Ti₄S₂Se₃Te₃ in P3m1; PBE+D3(BJ); conventional cell volume: 259.3 Å³; number of formula units Z: 1
SbAs in R3m; HSEsol; cell volume (hexagonal axes): 150.8 Å³; number of atoms in the cell: 6; volume per atom: 25.13 Å³
LaIrGaSnSi in P4/nmm; DFT-r2SCAN; conventional cell volume: 211.7 Å³; number of atoms in the cell: 10
CdZn₄SeTe₄ in R3m; DFT-r2SCAN; cell volume V (hexagonal axes): 859.0 Å³; number of formula units Z: 3
cubic NbN; DFT-r2SCAN; volume of the conventional unit cell (8 atoms): 88.06 Å³
RbBeB₃N₄ in Pmm2; DFT-r2SCAN; unit cell volume: 129.2 Å³; number of atoms in the cell: 9
LiAgSO₄ in I4̄; DFT-PBEsol; volume of the unit cell (Z = 2): 192.7 Å³
Mn-Fe-Ni compound Mn₂FeNi in Pmm2; SG4; unit cell volume (Z = 1): 40.72 Å³